* monoclinic Gd2O3 [C2/m]: r2SCAN shifted to the HSE06 gap absorption threshold for vertical transitions at α = 1 μm⁻¹ 5.54 eV, computed onset energy in excess of the band gap Eg 0.25 eV, absorption threshold for vertical transitions at α = 10 μm⁻¹ 6.05 eV, α_dir(589 nm) 0.00 per μm, ideal solar cell efficiency η (thickness L = 0.5 μm, direct absorption) 0.0 %
* CaPd6Al12 [R-3m]: r²SCAN avg. Im ε_inter for λ from 800 to 2500 nm 38
* K3O12RbTa4 [Im-3m]: DD-RSH-CAM with spin-orbit coupling computed energy gap 4.53 eV
* C2H7N4NaO2 [Pnma], (110) surface, ending in H (out of H4N4) over H (out of NaCHO2), C (out of CHN2), half a plane of H, HN2 (out of CHN2), NaCO2 (out of NaCHO2), H, H3N4 (out of H4N4) and H: r2SCAN+rVV10 outward displacement of the outermost H atoms relative to the slab centre -0.64 angstrom
* Y2Au4Zn [C2/m]: r²SCAN elastic constant C44 16.6 GPa, elastic constant C55 24.4 GPa, elastic constant C66 10.4 GPa, elastic constant C15 21.3 GPa, elastic constant C25 -8.7 GPa, elastic constant C35 -6.7 GPa
* HgMg3Te4 [P-43m]: r2SCAN+rVV10 (remark: without LO-TO splitting) highest optical phonon frequency at Γ 271 cm^-1
* Hf4MgN5 (110) [I4/m], 10.0 Å thick film: r²SCAN avg. NN distance rNN 2.142 angstrom, slab thickness between the outermost nuclei 8.999 angstrom, minimum atomic pair distance r_min 2.071 angstrom
* Nb3PbS6 [P63/mcm]: r²SCAN V/N 22.0 A^3/atom
* OS2Y2 [P21/c], N_O defect: HSE (remark: further charges may be stable) (3+/1+) charge transition level above the VBM 0.36 eV, (3+/1+) charge transition level below the CBM 3.22 eV, (1+/1−) charge transition level above the VBM 0.98 eV, (1+/1−) charge transition level below the CBM 2.60 eV
* Fm-3m RbBr (100) on P-3m1 Ge2As2Te5 (0001): r2SCAN+rVV10 with HSE06 band edges valence band lineup (RbBr measured from Ge2As2Te5) -2.03 eV, conduction band lineup (RbBr measured from Ge2As2Te5) 2.88 eV
* NiAs-type MgSe: r²SCAN r2SCAN high-frequency relative permittivity 5.82 [expt.: MgSe (rock-salt, Fm-3m): electronic permittivity 5.95]
* As2MgPd7 [I4/mmm]: r²SCAN dimensionless electron–phonon coupling (EPC) strength λ 0.23, Σλ_ν/λ for the three lowest phonon branches (ν = 1–3) 26 %, Tc 0.00 K, anisotropic superconducting transition temperature 0.00 K, electronic specific heat coefficient γ including electron-phonon enhancement 8.4 mJ/(K² mol of formula units), total density of states at EF (spin up + spin down) 0.29 per eV per atom
* Au6HfNb2 [R-3m]: r²SCAN asymmetry parameter η of the Nb EFG tensor 0.00
* Al2CdSeTe3 [P1]: r2SCAN+rVV10 avg. Bader vol. (Cd) 23.3 Å3, avg. Bader vol. (Al) 7.9 Å3, avg. Bader vol. (Te) 45.5 Å3, avg. Bader vol. (Se) 38.4 Å3
* CrLiMo2O8 [P-1]: r2SCAN+U elastic constant C45 -2.9 GPa, elastic constant C46 -4.3 GPa, elastic constant C56 1.7 GPa
* Li2MgSe4Si [I-4]: GGA-PBEsol lowest Γ-point phonon frequency excluding acoustic modes (imaginary reported as negative) 61.69 cm^-1, mean electronic dielectric constant ε∞ 5.000, long-wavelength index of refraction (isotropic average) 2.236, ne − no 0.053